Simulation summary

ZnAl2S4 in Fd-3m, (311) surface, ending in half a plane of Al over 3 S, from the bulk band edges by r2SCAN meta-GGA -> surface ionization potential (IP) 6.84 eV
half-Heusler TbNiSb in F-43m, (100) surface, ending in TbSb over Ni, from the bulk band edges by HSE06 hybrid DFT (remark: 4f levels left out) -> surface ionization potential (IP) 3.49 eV
silver copper aluminum selenide (AgCuAl2Se4) in I-42m, #121, (103) face, top layer a half layer of Ag, then Se, from the bulk band edges by HSE06 hybrid DFT -> surface ionization potential (IP) 5.69 eV
cobalt antimony sulfide (CoSbS) in P2_13, #198, (110) face, top layer a half layer of S, then Co, from the bulk band edges by r2SCAN meta-GGA -> surface ionization potential (IP) 5.25 eV